Simulation summary

Calculations on TiTaPd2Si2 [Amm2] with HISS+SOC yield a unit cell volume (12 atoms) of 179.1 Å³.

With DFT-HSE06, we obtain for V6CN2 [P-31m] a unit cell volume of 92.19 Å³, a number of atoms in the cell of 9 and a volume per atom of 10.24 Å³.

With rigid-ion Morse (force field), we obtain for ZnSnO3 [C2/m] a unit cell volume of 242.4 Å³, a number of atoms in the cell of 20 and a volume per atom of 12.12 Å³.

With HISS+SOC, we obtain for ScHfN [P-6m2] a unit cell volume (6 atoms) of 92.32 Å³ and a volume per atom of 15.39 Å³.